Calculated properties

DFT (r2SCAN) run on ZnNi4Ca (P-6m2, No. 187) finished: convex hull distance ΔE_hull = 0.0 meV per atom, E_coh = 3.86 eV per atom, density of states at the Fermi energy = 0.96 per eV per atom, γ_band = 13.56 mJ/(mol K²), D_calc = 6.79 g/cm3
DFT (r2SCAN) run on Fe4MoNb (F-43m, No. 216) finished: convex hull distance ΔE_hull = 88 meV per atom, E_coh = 5.08 eV per atom, density of states at the Fermi energy = 0.66 per eV per atom, γ_band = 9.36 mJ/(mol K²), D_calc = 8.56 g/cm3
DFT (r2SCAN) run on La3MgN3 (P4/mmm) finished: convex hull distance ΔE_hull = 61 meV per atom, E_coh = 5.23 eV per atom, density of states at the Fermi energy = 0.41 per eV per atom, γ_band = 6.72 mJ/(mol K²), D_calc = 5.94 g/cm3
DFT (r2SCAN) run on Tb2Al3Si2 (C2/m) finished: convex hull distance ΔE_hull = 4 meV per atom, density of states at the Fermi energy = 0.28 per eV per atom, γ_band = 4.55 mJ/(mol K²), D_calc = 5.66 g/cm3
DFT (r2SCAN) run on Ni4Co2Zr (I4/mmm, No. 139) finished: convex hull distance ΔE_hull = 79 meV per atom, E_coh = 5.01 eV per atom, density of states at the Fermi energy = 0.87 per eV per atom, γ_band = 14.35 mJ/(mol K²), D_calc = 8.69 g/cm3
r2SCAN+U run on CrIn2F4 (I4/mmm, No. 139) finished: convex hull distance ΔE_hull = 179 meV per atom, density of states at the Fermi energy = 0.19 per eV per atom, γ_band = 3.15 mJ/(mol K²), D_calc = 4.87 g/cm3
DFT (r2SCAN) run on In2NiSc5 (Pbam, No. 55) finished: convex hull distance ΔE_hull = 75 meV per atom, E_coh = 4.10 eV per atom, density of states at the Fermi energy = 0.71 per eV per atom, γ_band = 13.36 mJ/(mol K²), D_calc = 4.96 g/cm3
DFT (r2SCAN) run on SnIrFeTi (F-43m, No. 216) finished: convex hull distance ΔE_hull = 106 meV per atom, E_coh = 5.37 eV per atom, density of states at the Fermi energy = 0.33 per eV per atom, γ_band = 3.16 mJ/(mol K²), D_calc = 11.31 g/cm3, formation enthalpy with spin-orbit coupling = -0.430 eV per atom
DFT (r2SCAN) run on Au2Ag3 (Immm, No. 71) finished: convex hull distance ΔE_hull = 0.0 meV per atom, E_coh = 3.16 eV per atom, density of states at the Fermi energy = 0.24 per eV per atom, γ_band = 2.85 mJ/(mol K²), D_calc = 13.74 g/cm3, formation enthalpy with spin-orbit coupling = -0.070 eV per atom
DFT (r2SCAN) run on Pt6Pd3Ca2Sr (R-3m, No. 166) finished: convex hull distance ΔE_hull = 5 meV per atom, E_coh = 5.15 eV per atom, density of states at the Fermi energy = 0.58 per eV per atom, γ_band = 16.3 mJ/(mol K²), D_calc = 12.36 g/cm3, formation enthalpy with spin-orbit coupling = -0.771 eV per atom
DFT (r2SCAN) run on Sc2PdPt9 (P4/mmm) finished: convex hull distance ΔE_hull = 6 meV per atom, E_coh = 6.03 eV per atom, density of states at the Fermi energy = 0.93 per eV per atom, γ_band = 26.4 mJ/(mol K²), D_calc = 17.35 g/cm3, formation enthalpy with spin-orbit coupling = -0.729 eV per atom
DFT (r2SCAN) run on RhMgBa (P4/nmm, No. 129) finished: convex hull distance ΔE_hull = 54 meV per atom, E_coh = 3.36 eV per atom, density of states at the Fermi energy = 0.54 per eV per atom, γ_band = 3.81 mJ/(mol K²), D_calc = 5.58 g/cm3
DFT (r2SCAN) run on In3Pd2Ru (P4/mmm, No. 123) finished: convex hull distance ΔE_hull = 71 meV per atom, E_coh = 4.01 eV per atom, density of states at the Fermi energy = 0.34 per eV per atom, γ_band = 4.80 mJ/(mol K²), D_calc = 10.67 g/cm3
DFT (r2SCAN) run on ZnAgBaGe2 (I-4m2, No. 119) finished: convex hull distance ΔE_hull = 10 meV per atom, E_coh = 3.23 eV per atom, density of states at the Fermi energy = 0.29 per eV per atom, γ_band = 3.40 mJ/(mol K²), D_calc = 6.78 g/cm3
DFT (r2SCAN) run on CrLa2BaN4 (Cmcm, No. 63) finished: convex hull distance ΔE_hull = 90 meV per atom, E_coh = 5.24 eV per atom, density of states at the Fermi energy = 0.17 per eV per atom, γ_band = 3.20 mJ/(mol K²), D_calc = 6.16 g/cm3
DFT (r2SCAN) run on cubic holmium dihydride (HoH2) finished: convex hull distance ΔE_hull = 0.0 meV per atom, density of states at the Fermi energy = 0.20 per eV per atom, γ_band = 1.44 mJ/(mol K²), D_calc = 8.17 g/cm3; vs observed: density 8.04 g/cm³ (fluorite)
DFT (r2SCAN) run on Li2AgAs (P63/mmc) finished: convex hull distance ΔE_hull = 4 meV per atom, E_coh = 2.77 eV per atom, density of states at the Fermi energy = 0.04 per eV per atom, γ_band = 0.40 mJ/(mol K²), D_calc = 4.79 g/cm3
DFT (r2SCAN) run on Sn2Ca5 (Ibam, No. 72) finished: convex hull distance ΔE_hull = 58 meV per atom, E_coh = 3.02 eV per atom, density of states at the Fermi energy = 0.05 per eV per atom, γ_band = 0.91 mJ/(mol K²), D_calc = 3.23 g/cm3, formation enthalpy with spin-orbit coupling = -0.599 eV per atom
DFT (r2SCAN) run on NiZr3C (Cmcm, No. 63) finished: convex hull distance ΔE_hull = 24 meV per atom, E_coh = 6.47 eV per atom, density of states at the Fermi energy = 0.61 per eV per atom, γ_band = 7.15 mJ/(mol K²), D_calc = 6.83 g/cm3
DFT (r2SCAN) run on PtNiSr2N (P4/mmm, No. 123) finished: convex hull distance ΔE_hull = 57 meV per atom, E_coh = 4.43 eV per atom, density of states at the Fermi energy = 0.33 per eV per atom, γ_band = 3.90 mJ/(mol K²), D_calc = 7.36 g/cm3, formation enthalpy with spin-orbit coupling = -0.656 eV per atom
DFT (r2SCAN) run on GaCuCo2Sc4 (R-3m, No. 166) finished: convex hull distance ΔE_hull = 29 meV per atom, E_coh = 4.42 eV per atom, density of states at the Fermi energy = 0.45 per eV per atom, γ_band = 8.40 mJ/(mol K²), D_calc = 5.31 g/cm3
r2SCAN+rVV10 run on SrZnBi2 (Pnma) finished: convex hull distance ΔE_hull = 19 meV per atom, E_coh = 2.72 eV per atom, density of states at the Fermi energy = 0.10 per eV per atom, γ_band = 0.92 mJ/(mol K²), D_calc = 8.07 g/cm3, formation enthalpy with spin-orbit coupling = -0.520 eV per atom
DFT (r2SCAN) run on Zn5Rh6As (Immm, No. 71) finished: convex hull distance ΔE_hull = 0.0 meV per atom, E_coh = 4.08 eV per atom, density of states at the Fermi energy = 0.29 per eV per atom, γ_band = 8.3 mJ/(mol K²), D_calc = 10.55 g/cm3
DFT (r2SCAN) run on Hf2RhIr (Cmcm) finished: convex hull distance ΔE_hull = 43 meV per atom, E_coh = 7.31 eV per atom, density of states at the Fermi energy = 0.32 per eV per atom, γ_band = 3.00 mJ/(mol K²), D_calc = 15.33 g/cm3, formation enthalpy with spin-orbit coupling = -0.987 eV per atom
DFT (r2SCAN) run on Zn4Pt5Co (P4/mmm, No. 123) finished: convex hull distance ΔE_hull = 11 meV per atom, E_coh = 4.42 eV per atom, density of states at the Fermi energy = 0.31 per eV per atom, γ_band = 7.2 mJ/(mol K²), D_calc = 15.37 g/cm3, formation enthalpy with spin-orbit coupling = -0.493 eV per atom
DFT (r2SCAN) run on InSrNa2F8 (Pmmm, No. 47) finished: convex hull distance ΔE_hull = 82 meV per atom, E_coh = 4.05 eV per atom, density of states at the Fermi energy = 0.33 per eV per atom, γ_band = 9.4 mJ/(mol K²), D_calc = 4.10 g/cm3
DFT (r2SCAN) run on CoTi6As2 (P-62m, No. 189) finished: convex hull distance ΔE_hull = 13 meV per atom, E_coh = 5.00 eV per atom, density of states at the Fermi energy = 0.58 per eV per atom, γ_band = 12.24 mJ/(mol K²), D_calc = 5.91 g/cm3
DFT (r2SCAN) run on Pd8MgP2 (C2/m, No. 12) finished: convex hull distance ΔE_hull = 39 meV per atom, E_coh = 4.29 eV per atom, density of states at the Fermi energy = 0.32 per eV per atom, γ_band = 8.4 mJ/(mol K²), D_calc = 9.42 g/cm3
DFT (r2SCAN) run on MoHfAs4 (Cm, No. 8) finished: convex hull distance ΔE_hull = 33 meV per atom, E_coh = 4.43 eV per atom, density of states at the Fermi energy = 0.02 per eV per atom, γ_band = 0.30 mJ/(mol K²), D_calc = 8.66 g/cm3, formation enthalpy with spin-orbit coupling = -0.522 eV per atom
DFT (r2SCAN) run on Mg2CeP2 (P-3m1, No. 164) finished: convex hull distance ΔE_hull = 4 meV per atom, E_coh = 3.95 eV per atom, density of states at the Fermi energy = 0.40 per eV per atom, γ_band = 4.75 mJ/(mol K²), D_calc = 3.80 g/cm3
r2SCAN+rVV10 run on Rb2PdVS4 (Fddd) finished: convex hull distance ΔE_hull = 69 meV per atom, E_coh = 4.02 eV per atom, density of states at the Fermi energy = 0.40 per eV per atom, γ_band = 7.60 mJ/(mol K²), D_calc = 3.62 g/cm3
r2SCAN+rVV10 run on RhRb4TeCl12 (P4/mmm, No. 123) finished: convex hull distance ΔE_hull = 0.0 meV per atom, E_coh = 3.07 eV per atom, density of states at the Fermi energy = 0.40 per eV per atom, γ_band = 17.1 mJ/(mol K²), D_calc = 3.38 g/cm3, formation enthalpy with spin-orbit coupling = -1.544 eV per atom